Calculated properties

compound	space group	method	remark	result
AlCs2FH4	P4/mmm, #123	r2SCAN+D3(BJ)	-	volume of the unit cell (8 atoms) 158.4 Å³
CdNa2Se4Sn	I-4, #82	PBEsol	-	volume of the unit cell (16 atoms) 480.2 Å³; volume per atom 30.01 Å³
C5SiV4W2	P3m1, #156	PBEsol	-	volume of the unit cell (12 atoms) 122.0 Å³
CeOsSi	P4/nmm, #129	r²SCAN	-	volume of the unit cell 122.6 Å³; number of formula units Z 2
L21 AlCo2Ti	-	LAK	doubtful	volume of the unit cell 204.1 Å³; number of formula units Z 4
GdLaO4Rb2	P-3m1, #164	r²SCAN	-	volume of the unit cell 149.8 Å³; number of atoms in the cell 8
dipotassium hexabromoosmate	I4/mmm, #139	r2SCAN+rVV10	-	volume of the unit cell (18 atoms) 535.3 Å³
ditantalum silicide	I4/mmm, #139	LAK	-	volume of the unit cell 101.5 Å³; number of atoms in the cell 6; volume per atom 16.91 Å³
HfZr3Se8	C2/m	SevenNet-l3i5 (machine-learned potential)	doubtful: it relaxed to a cell whose proportions differ from the given one's by over 8%	volume of the unit cell 556.5 Å³; number of formula units Z 2
Hf2Co3As	P63/mmc	r²SCAN	-	volume of the unit cell 163.8 Å³; number of formula units Z 2
CoCu2Ni	P4/mmm, #123	EAM (force field)	-	volume of the unit cell 45.52 Å³; number of formula units Z 1
Mo3TaV2	Cmmm, #65	PBEsol	-	volume of the unit cell 178.0 Å³; number of formula units Z 2
Fr4Mg2OSe3	Cm, #8	r²SCAN	-	volume of the unit cell (20 atoms) 720.9 Å³; volume per atom 36.04 Å³
BaSe2Sr3Te2	R-3m, #166	r²SCAN	-	volume of the unit cell (hexagonal axes, 48 atoms) 1720 Å³
tetradymite-type Hf2PTe2	-	r2SCAN+rVV10	-	volume of the unit cell (hexagonal axes, 15 atoms) 370.7 Å³
GeSi3O8	P3m1	rigid-ion Morse (force field)	-	volume of the unit cell (12 atoms) 215.3 Å³; volume per atom 17.94 Å³